Simulation summary

TlAgI2 (space group I4/mcm) by r2SCAN+rVV10 → average volume of thallium atoms by Bader partitioning 29.8 Å³, average volume of silver atoms by Bader partitioning 22.8 Å³, average volume of iodine atoms by Bader partitioning 39.6 Å³
Nb5Ru(1 5 1) (space group No. 65) by DFT (r2SCAN) → E_vac − E_F 4.1 eV
β-Cu2HgI4 (space group I-42m), -1.5% uniaxial strain along [001] by GFN1-xTB (tight binding) → lowest zone-center optical phonon frequency (negative if imaginary) 55.28 cm^-1
SrIn2Ga2 (space group No. 139) by DFT (r2SCAN) → absorption cross section per particle volume (C_abs/V) for a small sphere immersed in water, 400 to 700 nm 12 μm²/μm³, absorption cross section per particle volume (C_abs/V) for a small sphere immersed in water, 700 to 1350 nm 4.4 μm²/μm³